DFT results

strontium peroxide (space group #139); DFT-r2SCAN; vibrational free energy at 50 K 48 meV/atom; vibrational free energy at 100 K 45 meV/atom; vibrational free energy at 200 K 29 meV/atom; vibrational free energy at 298 K 4 meV/atom; vibrational free energy at 600 K -113 meV/atom; vibrational free energy at 1000 K -326 meV/atom
CuGdS2 (space group #14); DFT-r2SCAN; vibrational free energy at 50 K 32 meV/atom; vibrational free energy at 100 K 28 meV/atom; vibrational free energy at 200 K 9 meV/atom; vibrational free energy at 298 K -20 meV/atom; vibrational free energy at 600 K -153 meV/atom; vibrational free energy at 1000 K -389 meV/atom